DFT results

Al$_2$B$_3$N$_3$P$_2$ in #119
functional: DFT (PBEsol)
formation enthalpy: -0.47 eV/atom

Sr$_3$CaI$_8$ in #166
functional: r²SCAN + spin-orbit coupling
valence-band spin splitting: 0.00 meV
VB spin-splitting coefficient α: 0.00 eV Å
magnitude of the conduction-band spin splitting: 0.00 meV
linear spin-splitting coefficient of the conduction band: 0.00 eV Å